When N₆Sc₃YZr₂ (space group C2/m) is calculated with DFT (r2SCAN), the daylight through a 10 nm film is 93 %, the width of hyperbolic range is 0.00 eV and the mean interband ε2 from 800 to 2500 nm is 2.4.
When Ba₃I₂P₃ (space group Pnma) is calculated with r2SCAN+rVV10, the daylight through a 10 nm film is 81 %, the width of hyperbolic range is 0.45 eV and the mean interband ε2 from 800 to 2500 nm is 1.1.